With PET-OMat-S (machine-learned potential), we obtain for monoclinic WO₃ [P2₁/c] (remark: doubtful) a unit cell volume of 458.4 Å³ and a number of atoms in the cell of 32.
Calculations on ReW₂O₉ [P-3m1] with MACE-MPA-0 (machine-learned potential) yield a volume of the unit cell (12 atoms) of 169.5 Å³.
Calculations on La₂PbSnO₆ [R-3] with LDA yield a cell volume (hexagonal axes) of 458.0 Å³, a number of formula units Z of 3 and a volume per atom of 15.27 Å³.
Calculations on Sc₃GaN₄ [Cmmm] with LDA yield a cell volume of 167.8 Å³ and a number of atoms in the cell of 16.
Calculations on Ca2Si5N8 [Cc] with r²SCAN yield a unit cell volume of 720.6 Å³ and a number of formula units Z of 4.
With PET-MAD-S 1.6 (machine-learned potential), we obtain for In3Te [R-3m] a unit cell volume (hexagonal axes, Z = 3) of 354.4 Å³ and a volume per atom of 29.54 Å³.
Calculations on Zr₅TaSi₄ [P4/m] with r²SCAN yield a unit-cell volume of 181.7 Å³ and a number of formula units Z of 1.
Calculations on CaAu₂ [P6/mmm] with GGA-PBEsol yield a conventional cell volume of 65.22 Å³ and a number of formula units Z of 1.
Calculations on GaBi [Pm-3m] with r²SCAN yield a volume of the unit cell of 50.47 Å³ and a number of atoms in the cell of 2.
Calculations on LaLuMn₂Al₆ [Fm-3m] with GGA-PBEsol yield a cell volume V of 747.2 Å³ and a number of formula units Z of 4.
Calculations on Zr₄C₂AsSe [P-6m2] with r²SCAN yield a unit cell volume (8 atoms) of 132.0 Å³.
Calculations on Cs₄ClBr₃ [Pm-3m] with PET-MAD-S 1.6 (machine-learned potential) yield a cell volume V of 378.9 Å³ and a number of formula units Z of 1.